Calculated properties

r2SCAN gives Ni2IrCu2Zn2 (C2/m, monoclinic) a unit cell volume of 169.0 Å³ and a number of formula units Z of 2.